Calculated properties

| Crystal | Case | Functional | Lowest obtained energy ΔE$_{min}$ at 5.67 Å defect spacing and charge +1, measured from the closest-pair configuration [eV] |
|---|---|---|---|
| zinc-blende GaAs | As–Be defect pair ($\mathrm{As_{Ga}}$–$\mathrm{Be_{Ga}}$) | DFT (r2SCAN) | 0.13 |